With DFT-r2SCAN, we obtain for NaBiTi2O6 (Amm2, No. 38) a magnetic moment per formula unit of 0.00 μB. With HSE06+D3, we obtain for Na3(NH2)2Br (P-1, No. 2) a magnetic moment per formula unit of 0.00 μB. Calculations on Sc6MnZnN2 (R32, No. 155) with WC (remark: another spin order may be lower) yield a magnetic moment per formula unit of 3.26 μB. Calculations on Ru6CoCu (Pm-3, No. 200) with DFT-r2SCAN (remark: doubtful; another spin order may be lower) yield a magnetic moment per formula unit of 3.04 μB. Calculations on CaCu3Sn4O12 (Im-3, No. 204) with r2SCAN+U+rVV10 yield a magnetic moment per formula unit of 3.0 μB. Calculations on CaEuH2Se (P3m1) with r2SCAN+rVV10 yield a magnetic moment per formula unit of 7.0 μB. Calculations on YTh3As4 (Pm-3m, No. 221) with DFT-r2SCAN yield a magnetic moment per formula unit of 0.00 μB. With r2SCAN+U, we obtain for LiCu2F5 (Cmcm, No. 63) a magnetic moment per formula unit of 0.00 μB. With DFT-r2SCAN, we obtain for Ni4MgMnSn2 (P4/mmm, No. 123) (remark: another spin order may be lower) a magnetic moment per formula unit of 4.36 μB. With DFT-r2SCAN, we obtain for Rb2MoI4Br2 (I4/mmm, No. 139) (remark: another spin order may be lower) a magnetic moment per formula unit of 2.00 μB. With DFT-HSE06, we obtain for H4NiPdS2O10 (P-1, No. 2) (remark: another spin order may be lower) a magnetic moment per formula unit of 2.00 μB. With LDA+U, we obtain for MnS2O6F2 (P-3) (remark: other calculations of this phase find no net moment) a magnetic moment per formula unit of 5.00 μB. Calculations on KMnSb (P4/nmm) with DFT-PBE yield a magnetic moment per formula unit of 0.00 μB. With r2SCAN+U, we obtain for inverse weberite Fe2F5·2H2O (remark: the magnetic order is undecided) a magnetic moment per formula unit of 0.00 μB. With DFT-HSE06, we obtain for Al8C5S2 (P-3m1, No. 164) a magnetic moment per formula unit of 0.00 μB. With DFT-r2SCAN, we obtain for Hf2CrIr2CuGa2 (P-4m2, No. 115) (remark: another spin order may be lower) a magnetic moment per formula unit of 2.99 μB. Calculations on KMg2PS (I4mm, No. 107) with DFT-r2SCAN yield a magnetic moment per formula unit of 0.00 μB. With DFT-r2SCAN, we obtain for YZr3Rh3PtSb4 (R3m) a magnetic moment per formula unit of 0.00 μB. Calculations on Cs2CrI4 (P4/mmm, No. 123) with r2SCAN+rVV10 yield a magnetic moment per formula unit of 0.00 μB. Calculations on Y2Cu3Be4 (R-3m, No. 166) with DFT-PBE yield a magnetic moment per formula unit of 0.00 μB. With DFT-PBE, we obtain for D023 MnPd3 (I4/mmm) (remark: other calculations of this phase find no net moment) a magnetic moment per formula unit of 4.70 μB. Calculations on MoNiP (P-62m, No. 189) with DFT-r2SCAN yield a magnetic moment per formula unit of 0.00 μB. Calculations on Zn15Al4O20 (I-4, No. 82) with DFT-r2SCAN yield a magnetic moment per formula unit of 0.00 μB. Calculations on Li7O2F3 (P3m1, No. 156) with DFT-r2SCAN yield a magnetic moment per formula unit of 0.00 μB.